Task: estimate the HISS result for Rh2ZnAl (Fm-3m, cubic) (+2% strain along the [001] axis, no transverse cell relaxation).
Answer: lowest optical phonon frequency at Γ (imaginary shown as negative) 202.8 cm-1

Q: What does HSE06 give for H as an interstitial at the interface of Au(001) on GaAs(001) (1.56×10¹⁴ per cm²) (remark: a lone dopant may differ; an idealized interface; the same calculation in r2SCAN failed its lab check on Si and Ge)?
A: The energy of an interstitial in bulk GaAs relative to the main interface site is 1.65 eV, the E_rel of the interface interstitial vs. the main interface site is 0.00 eV and the energy of the interstitial configuration in the interior of gold, measured from the primary interface site is 0.52 eV.

Q: What does HSE06 give for CdSc3O (Pm-3m)?
A: The lowest optical phonon frequency at Γ (imaginary shown as negative) is 146.2 cm-1.

Q: What does r²SCAN give for Y4RuIn3 (P4/mmm, tetragonal)?
A: The computed VBM–CBM gap is 0.0 eV.

Task: estimate the HSE06 result for C2H8CoMoN2O4 (P2_1/c, monoclinic).
Answer: computed VBM–CBM gap 3.8 eV

Task: estimate the r²SCAN result for the (110) facet of V3B2 (P4/mbm, tetragonal) (outermost layer V, subsurface 2 V).
Answer: work function 4.8 eV

Task: estimate the r²SCAN result for Sc5Ir4Pd (P4/mmm, tetragonal).
Answer: ratio of absorption cross-section to particle volume for a small sphere suspended in water at wavelengths of 400 to 700 nm 23 μm²/μm³ and ratio of absorption cross-section to particle volume for a small sphere suspended in water at wavelengths of 700 to 1350 nm 3.7 μm²/μm³

Q: What does PBEsol give for BaSrCaMg (Pmm2, orthorhombic) (superlattice with a 3 + 3 repeat)?
A: The theoretical density is 2.818 g cm⁻³, the mean distance to the closest neighbouring atom is 3.642 Å, the lattice parameter a is 4.261 Å, the b is 12.60 Å, the lattice constant c is 9.525 Å and the average distance between Ca and its 13 nearest neighbours is 4.028 Å.

Q: What does r2SCAN+rVV10 give for Fm-3m RbI (110) with a Pnma ZrPtGe (100) overlayer?
A: The shortest nearest-neighbor distance across the interface is 2.86 Å.

Task: estimate the PBEsol result for Pb2BiTaO6 (C2/m, monoclinic) (-3% biaxial strain in (100), no Poisson relaxation).
Answer: computed direct band gap 2.015 eV

Task: estimate the r2SCAN shifted to the HSE06 gap result for Ag2V2O7 (C2/m).
Answer: computed absorption onset energy minus bandgap 0.11 eV and direct optical absorption onset E_onset at 10 μm⁻¹ 1.99 eV

Task: estimate the r²SCAN result for MgAs4 (P41212).
Answer: ab-plane hole mass 1.1 m_e and mh* (∥ c) 1.2 m_e